crystal  space group  system  functional  remark  result
interface between Sb(0001) and LaInO3(100)  -  -  r2SCAN+rVV10  this method failed a lab check: a work of adhesion's change between two substrates  interface separation energy 0.57 J m-2; adhesion energy Wad (capped at twice the metal's surface energy) 0.57 J m-2
Cs3MoBr7  Cm  -  r2SCAN+U+rVV10  -  mean atomic volume 38.8 A^3/atom
AlAs  F-43m  N migration by the vacancy mechanism, zinc-blende, on As's site, paired with a vacancy of As, charge +1  r²SCAN  -  migration energy (Em) for three-dimensional transport 3.15 eV; max. ETS over solute jumps 3.15 eV
YLaSi2  No. 38  in the CaLaSi2 lattice  r²SCAN  -  nearest-neighbor distance averaged over all atoms 2.814 Å; avg. NN distance at the Y site (7 neighbors) 3.143 Å
YSnF7  No. 14  evaluated at temperature T = 300 K  r²SCAN  -  median mean free path (MFP) of heat-conducting phonons 23 nm; v_median of heat-carrying phonons 2.9 km/s; median phonon scattering time for heat-carrying modes 7.2 ps
SrSnO3  No. 148  -  r²SCAN  -  average Bader volume per Sr atom 16.9 Å3; average Bader volume per Sn atom 10.5 Å3; average Bader volume per O atom 15.4 Å3
hexagonal close-packed Ta  -  -  WC  -  near-Fermi-level density of states (DOS, window half-width ≈ 0.2 eV) 1.304 states/eV per atom
La2Ni3PdSb4  P-4m2  -  r²SCAN  -  unscreened intraband plasma energy 3.61 eV; minimum unscreened ħω_p over polarizations 2.88 eV; position of the lowest plasmon resonance 14.66 eV; fraction of incident sunlight absorbed by an opaque specimen 46 %; daylight transmittance of a 10 nm film 30 %; hyperbolic bandwidth 0.00 eV
Se2S  No. 1  -  HSE  -  computed VBM–CBM gap 2.04 eV
Cs5Au2  C2/c  -  r²SCAN  -  mean atomic volume 59.8 A^3/atom
Sc5NiZn4  No. 123  (100) facet, outermost layer 5 Sc, subsurface NiZn4 and, on the other side, outermost layer NiZn4, subsurface 5 Sc  r²SCAN  -  average surface energy 1.68 J m-2; average isotropic surface stress (positive = tensile) 1.2 N/m
Sr3Al2Si2  No. 71  -  r2SCAN + spin-orbit coupling  The undoped crystal's own electrons and holes change the coefficient by 10 μV/K or more up to 10²¹ per cm³ at 300 K, up to 10²¹ at 600 K and up to 10²¹ at 900 K, and the second set's often at heavier doping and lower temperature too. Those values, of which some even have their sign reversed, hang on the overlap, and on giving electrons and holes the same relaxation time. r2SCAN can close a real gap. HSE06 gives these bands no gap  thermopower S (undoped, c direction, 300 K) -11 μV K⁻¹; thermopower S (undoped, c direction, 600 K) -26 μV K⁻¹; thermopower S (undoped, c direction, 900 K) -43 μV K⁻¹
FeNi5  No. 65  (010) facet, 5.2 Å thick film  HSE  -  magnetic moment 1.25 μB/atom
Cu2MnTi3S8  No. 166  -  r²SCAN  -  density of states at the Fermi energy 0.29 per eV per atom
Mg2TaIn  No. 123  -  GGA-PBEsol  -  minimum optical phonon frequency ω_min at the Γ point (imaginary modes negative) 122.8 cm^-1; phonon-limited in-plane resistivity ρab at 300 K 11.72 μΩ·cm; e-ph resistivity at 300 K (I ∥ c) 11.40 μΩ·cm; EPC constant λ 0.143; mean free path le of conduction electrons at 300 K 17.44 nm
Mn3Pb  No. 63  -  GGA-PBEsol  -  minimum optical phonon frequency ω_min at the Γ point (imaginary modes negative) 19.89 cm^-1
Ti2Ta3W  P-1  -  r²SCAN  -  closest Ti–W contact distance 2.69 Å; closest Ta–W contact distance 2.70 Å
K2NaPu3O12  No. 166  -  r2SCAN+U  -  average Bader volume per K atom 21.5 Å3; average Bader volume per Na atom 9.8 Å3; average Bader volume per Pu atom 13.2 Å3; average Bader volume per O atom 16.4 Å3
Mg4Ni3Sn8  No. 115  -  r²SCAN  -  closest Ni–Sn contact distance 2.55 Å; closest Mg–Ni contact distance 2.68 Å; closest Mg–Sn contact distance 3.00 Å
Ba2AuF6  Cmce  -  HSE  -  computed direct band gap 4.22 eV; computed electronic band gap Eg with SOC included 2.61 eV
chalcopyrite ZnSiAs2  No. 122  Si-site P  r2SCAN with HSE06 band edges  -  (+/0) CTL above the VBM 1.23 eV; (+/0) CTL below the CBM 0.54 eV; (0/-) CTL above the VBM 1.45 eV; (0/-) CTL below the CBM 0.32 eV
Ba2SrWO6  No. 12  positive charge carriers (holes)  HSE06 + spin-orbit coupling  -  maximum PF/τ at 300 K 14 ×10¹⁰ W/(m K² s); maximum PF/τ at 600 K 21 ×10¹⁰ W/(m K² s); maximum PF/τ at 900 K 25 ×10¹⁰ W/(m K² s)
Hg4SiGe3Te4  No. 156  (0001) biaxial strain, ε = -2.25%  GGA-PBEsol  doubtful  E_strained − E_unstrained 4.803 meV atom⁻¹
FeTe2O5Br  No. 14  -  r2SCAN+U+rVV10  -  formation energy per atom -1.22 eV per atom
CdHg4Se3STe  C2221  +2% biaxial strain in the (010) plane  PET-MAD-S 1.6 (machine-learned potential)  -  E_strained − E_unstrained 2.501 meV atom⁻¹; average in-plane normal stress (+ tensile, − compressive) 0.655 GPa
TiTaMoRh  No. 216  -  r²SCAN  -  reflectance dip wavelength 690 nm; dip reflectivity R_dip 57 %
IrSiTe  P21/c  (010) surface, ending in Si over Te, from the bulk band edges  HSE  -  surface electron affinity 4.19 eV
FeSbTe  No. 14  -  r²SCAN  -  per-axis rms displacement of Fe atoms from equilibrium at 298 K 0.068 Å; per-axis rms displacement of Sb atoms from equilibrium at 298 K 0.073 Å; per-axis rms displacement of Te atoms from equilibrium at 298 K 0.070 Å
Mo2Rh2Pt  No. 15  -  r²SCAN  -  formation energy per atom -0.21 eV per atom
RhBr3  No. 12  -  r2SCAN + spin-orbit coupling  The undoped crystal's own electrons and holes change the coefficient by 10 μV/K or more up to 10¹⁸ per cm³ at 900 K, and the second set's often at heavier doping and lower temperature too. Those values hang on the gap, and on giving electrons and holes the same relaxation time. r2SCAN usually makes a gap too narrow. HSE06 gives these bands a gap of 2.49 eV  undoped electrical conductivity over relaxation time at 900 K 0.0019 ×10¹⁸ per Ω m s
ErCdGa  P-62m  -  r²SCAN  -  mean atomic volume 21.3 A^3/atom
Fe5NiPt2  No. 55  -  r²SCAN  -  m(Ni) 0.82 μ_B; m(Pt) 0.38 μ_B